r2SCAN+rVV10 run on RhPoBr (C2/m) finished: electron effective mass along the b axis = 0.30 m_0, effective mass of electrons at an angle of 16° to the normal of the ab plane = 0.37 m_0, electron effective mass at 16° from the a axis = 0.57 m_0
r2SCAN+rVV10 run on Mg5O9H8 (P-3m1) finished: electron effective mass in the ab plane = 0.45 m_0, electron effective mass along c = 0.51 m_0
DFT (r2SCAN) run on Sr3TeO6 (tristrontium tellurate) (R-3) finished: electron effective mass in the ab plane = 0.49 m_0, electron effective mass along c = 0.67 m_0
DFT (r2SCAN) run on InBa2TlO5 (Ima2) finished: electron mass parallel to the a-axis = 0.25 m_0, electron effective mass along the b axis = 0.32 m_0, electron effective mass along c = 0.32 m_0
r2SCAN+U run on Cr3GaNa4O8 (R-3m) finished: electron effective mass in the ab plane = 1.4 m_0, electron effective mass along c = 3.3 m_0
r2SCAN+U run on VMgF6 (C2/m) finished: electron effective mass along the b axis = 11 m_0, effective mass of electrons at an angle of 14° to the normal of the ab plane = 13 m_0, electron effective mass at 14° from the a axis = 28 m_0
r2SCAN+U run on VOF2 (vanadium(IV) oxyfluoride) (P1) finished: electron mass parallel to the a-axis = 0.83 m_0, electron effective mass along the b axis = 2.6 m_0
DFT (r2SCAN) run on Hf2ON2 (P1) finished: electron effective mass along an axis tilted 21 degrees from [101] = 0.63 m_0, effective mass of electrons (12° from the normal to the a–c plane) = 0.66 m_0, electron mass 19° off the c-axis = 0.70 m_0
DFT (r2SCAN) run on Np2CeSr3N6 (C2/m) finished: electron effective mass along the b axis = 1.1 m_0, conduction-band effective mass normal to the (001) plane = 1.2 m_0, electron mass parallel to the a-axis = 1.8 m_0
r2SCAN+U run on CrIn2F6 (P-1) finished: electron effective mass along an axis tilted 9 degrees from [111] = 0.63 m_0, electron effective mass along an axis tilted 8 degrees from [10−1] = 1.6 m_0, effective mass of electrons (20° from the normal to the a–c plane) = 4.7 m_0
r2SCAN+rVV10 run on In2ScKCl6 (R-3) finished: electron effective mass in the ab plane = 5.4 m_0, electron effective mass along c = 3.2 m_0
r2SCAN+U run on CaMo2O10P2 (C2/c) finished: electron mass parallel to the a-axis = 0.69 m_0, electron effective mass along the b axis = 1.8 m_0, conduction-band effective mass normal to the (001) plane = 28 m_0
r2SCAN+rVV10 run on C8H7N3O (P21/c) finished: electron effective mass along the b axis = 6.0 m_0, electron mass parallel to the a-axis = 7.1 m_0
DFT (r2SCAN) run on SrPbCdO2Br2 (Cm) finished: electron effective mass along the b axis = 0.54 m_0, electron mass parallel to the a-axis = 0.89 m_0, conduction-band effective mass normal to the (001) plane = 4.2 m_0
DFT (r2SCAN) run on CaRh2O4 (Pnma) finished: electron mass parallel to the a-axis = 1.1 m_0, electron effective mass along c = 1.1 m_0, electron effective mass along the b axis = 1.3 m_0
r2SCAN+U run on Cr3Sb(PO4)6 (P1) finished: electron effective mass along an axis tilted 24 degrees from [1−11] = 11 m_0, electron effective mass along an axis tilted 25 degrees from [1−1−1] = 21 m_0, electron effective mass along an axis tilted 18 degrees from [11−1] = 41 m_0